Calculated properties

Mg2Ag6Sb (P42/mnm)
functional: r2SCAN
unit cell volume (Z = 2): 331.2 Å³

NbSn2Se6 (C2/m)
functional: r2SCAN+D3(BJ)
conventional cell volume: 456.5 Å³
number of formula units Z: 2

Cs2NaCrF5 (I4/mmm)
functional: r2SCAN+U+rVV10
unit cell volume: 647.3 Å³
number of formula units Z: 4
volume per atom: 17.98 Å³

Ag5Pd (R32)
functional: PBEsol
unit cell volume (hexagonal axes): 292.8 Å³
number of formula units Z: 3

Ga2BAs3 (P3m1)
functional: PBE
volume of the unit cell: 123.6 Å³
number of atoms in the cell: 6

ordered Ge0.75Si0.25 (P-6m2)
functional: LDA
conventional cell volume: 174.3 Å³
number of atoms in the cell: 8

ordered Mg0.25Cd0.5Zn0.25Se (Pm)
functional: PET-OMat-S (machine-learned potential)
conventional cell volume: 220.2 Å³
number of atoms in the cell: 8

Hf6Ni2N (C2/m)
functional: r2SCAN
unit cell volume: 310.0 Å³
number of formula units Z: 2

β-Ge3N4
functional: PBE
unit cell volume (14 atoms): 180.0 Å³
volume per atom: 12.86 Å³

C14 TaMn2
functional: r2SCAN
conventional cell volume: 171.0 Å³
number of formula units Z: 4

Sc2AlN3 (R3)
functional: r2SCAN
unit cell volume (hexagonal axes): 446.4 Å³
number of formula units Z: 6

Bi2Ge3O9 (P63/m)
functional: r2SCAN+rVV10
unit-cell volume: 410.5 Å³
number of atoms in the cell: 28